Simulation summary

trigonal Mn3ZnCN in P-3m1, No. 164 / r²SCAN (remark: metallic, and in good metals electrons carry most of the heat) / ratio of bulk to shear moduli (K/G) 1.39 / longitudinal elastic wave velocity (v_l) 6.45 km/s / v_t 3.91 km/s / average speed of sound 4.32 km/s / Debye characteristic temperature 583 K / lower limit of lattice thermal conductivity 1.6 W/mK
orthorhombic Y7Pd2Se2 in Imm2, No. 44 / r²SCAN / formation energy -1.1 eV atom⁻¹
tetragonal Rh5SnAs in P4/mmm, No. 123, 119Sn Mössbauer resonance / r²SCAN / Sn Mössbauer shift δ (w.r.t. CaSnO3 or SnO2) 1.26 mm/s / Mössbauer quadrupole splitting of tin 0.27 mm/s / EFG tensor eigenvalue V_zz for Sn -3.28 ×10²¹ V/m² / η of the EFG at Sn 0.00
trigonal Cs2LiRhF6 in P-3m1, No. 164, [11-20] axis strained uniaxially by +2% / PBEsol / average Poisson strain -0.480 %
trigonal Cs2ReF6 in P-3m1, No. 164, biaxial ε_∥ = +1.5%, (0001) plane / CHGNet 0.3.0 (machine-learned potential) / E(ε) − E(0) 0.908 meV per atom / mean in-plane stress (negative in compression) 0.457 GPa
V3Si(110)/AgGaSe2(110) interface / r²SCAN+rVV10 / shortest interfacial contact distance 2.42 Å / interfacial dipole energy -1.14 eV
tetragonal Li4UO5 in I4/m, No. 87, holes / r²SCAN+SOC / Seebeck coefficient α for a doping density of 1e+18/cm³ at 600 K 749 uV/K / Seebeck coefficient α for a doping density of 1e+19/cm³ at 600 K 552 uV/K / Seebeck coefficient α for a doping density of 1e+20/cm³ at 600 K 357 uV/K / Seebeck coefficient α for a doping density of 1e+21/cm³ at 600 K 186 uV/K
trigonal H2AsPZrO6 in P3, No. 143 / LDA / effective mass of electrons 1.85 m0
Sr4HfTi3O11 in Pm / r²SCAN / average DOS within approximately ±0.4 eV of the Fermi level 0.214 states/eV per atom / spin polarization around the Fermi energy 46.95 % / largest local spin magnetic moment μ_spin 0.471 μ_B / formation energy referenced to the Pmm2 phases of Sr4Ti4O11 and Sr4Hf4O11 3.884 meV per atom
tetragonal Hf2Pd2AlSb in I-42d, No. 122 / r²SCAN / EFG tensor eigenvalue V_zz for Hf -9.98 ×10²¹ V/m² / η of the EFG at Hf 0.94 / abs(C_Q) for Hf 813 MHz / highest pure quadrupole resonance frequency of hafnium 158 MHz / EFG tensor eigenvalue V_zz for Al -0.25 ×10²¹ V/m² / η of the EFG at Al 0.00
monoclinic Tl2CuPa2S6 in C2/m, No. 12 / r²SCAN+rVV10 shifted to the HSE06 gap / n(0) 2.82 / optical dielectric constant 7.96 / real part of the complex refractive index at 589 nm 2.94 / Δn (long-wavelength limit) 0.557 / double refraction for 589 nm light 0.519 / direct absorption edge (α = 1 μm⁻¹) 0.99 eV
TiIr2Al8 in Immm / PBEsol / average DOS within approximately ±0.4 eV of the Fermi level 0.348 states/eV per atom
cubic CaY6Te8 in Fm-3m, No. 225 / r²SCAN+rVV10 / reflectance trough wavelength 680 nm / reflectance at the dip 9 %
rhombohedral CaAl2Sb2O7 in R32, No. 155 / r²SCAN / dimensionless Fröhlich coupling strength for electrons 3.07 / electron polaron binding energy 176 meV / valence-band Fröhlich constant 4.21 / polaron binding energy E_p (holes) 243 meV / effective LO phonon energy ħω_LO 54 meV
triclinic V9S8 in P1, No. 1 / r²SCAN+U and HSE06 / optical dielectric constant 13.9 / ionic contribution to the dielectric constant 6.23 / optical refractive index 3.73 / n_max − n_min 1.723 / optical reflectivity at photon energies below E_g 0.333 / α_el 58.1 Å³ per formula unit
monoclinic MgPtAg in C2/m, No. 12 / r²SCAN / formation energy -0.5 eV atom⁻¹
trigonal Cs2MgNiCl6 in P-3m1, No. 164 / r²SCAN+U+rVV10 / largest magnetic moment from the spin density integrated over an atomic sphere 1.67 μ_B
1T-RhTe2 in P-3m1 / r²SCAN+rVV10 (remark: metallic, and in good metals electrons carry most of the heat) / r²SCAN Wiedemann-Franz electronic thermal conductivity κ_el at 300 K 20 W/mK / ratio of bulk to shear moduli (K/G) 2.82 / longitudinal elastic wave velocity (v_l) 3.26 km/s / v_t 1.60 km/s / average speed of sound 1.80 km/s / Debye characteristic temperature 185 K / lower limit of lattice thermal conductivity 0.43 W/mK
rhombohedral MnNi4Ga3 in R-3m, No. 166 / r²SCAN+SOC / spin magnetisation 0.57 T
BaRhIn in C2/m / r²SCAN / Fermi-level DOS projected onto Ba 5d orbitals (per eV per Ba atom) 0.37 / Fermi-level DOS projected onto Rh 4d orbitals (per eV per Rh atom) 0.50 / Fermi-level DOS projected onto In 5s orbitals (per eV per In atom) 0.050 / Fermi-level DOS projected onto In 5p orbitals (per eV per In atom) 0.71
CaTiNbIr2 in I-4m2 / r²SCAN / imaginary part of the dielectric constant due to interband transitions at 3 eV 11 / imaginary part of the dielectric constant due to interband transitions at 5 eV 15
orthorhombic AgCuS in Cmcm, No. 63 / r²SCAN+SOC (remark: The undoped crystal's own electrons and holes change the coefficient by 10 μV/K or more up to 10¹⁹ per cm³ at 600 K and up to 10²⁰ at 900 K, and the second set's often at heavier doping and lower temperature too. Those values, of which some even have their sign reversed, hang on the gap, and on giving electrons and holes the same relaxation time. r2SCAN usually makes a gap too narrow. HSE06 gives these bands a gap of 1.04 eV) / intrinsic conductivity normalised by the relaxation time τ at 300 K 0.00086 ×10¹⁸ per Ω m s / intrinsic conductivity normalised by the relaxation time τ at 600 K 0.14 ×10¹⁸ per Ω m s / intrinsic conductivity normalised by the relaxation time τ at 900 K 1.0 ×10¹⁸ per Ω m s
tetragonal V5Mo4Pd in P4/mmm, No. 123 / r²SCAN / abs. cross section per particle volume (small sphere in water, 400–700 nm) 11 μm²/μm³ / abs. cross section per particle volume (small sphere in water, 700–1350 nm) 3.1 μm²/μm³
YBiO3 in R3c / r²SCAN / ε_s 24
orthorhombic RbGeI3 in P2_12_12_1, No. 19 / r²SCAN+rVV10 / incompressibility 13 GPa
monoclinic La4AlSiNO8 in P2_1/c, No. 14 / HSE06 / incompressibility 121 GPa
cubic LiZnP in F-43m, No. 216 / r²SCAN / elastic constant C11 139 GPa / elastic constant C12 35.6 GPa / elastic constant C44 61.4 GPa
monoclinic La2RuAgGa in P2_1/m, No. 11, 99Ru Mössbauer resonance / r²SCAN / Ru isomer shift δ (vs. Ru metal) 0.03 mm/s / quadrupole coupling eQV_zz at the Ru site -1.05 mm/s / EFG tensor eigenvalue V_zz for Ru -13.6 ×10²¹ V/m² / η of the EFG at Ru 0.21
orthorhombic La2MgZnS5 in Cmc2_1, No. 36 / r²SCAN / vibrational free energy at 50 K 35 meV per atom / vibrational free energy at 100 K 32 meV per atom / vibrational free energy at 200 K 15 meV per atom / vibrational free energy at 298 K -12 meV per atom / vibrational free energy at 600 K -137 meV per atom / vibrational free energy at 1000 K -362 meV per atom
monoclinic Ba2Ni(OH)6 in P2_1/c, No. 14 / r²SCAN+U / abs(C_Q) for Ni 22.0 MHz / highest pure quadrupole resonance frequency of nickel 11.2 MHz
trigonal Ti4Au5C3 in P-3m1, No. 164 / r²SCAN / incompressibility 175 GPa
rhombohedral Al6Pb5 in R-3c, No. 167 / HSE06 / calculated energy band gap 0.0 eV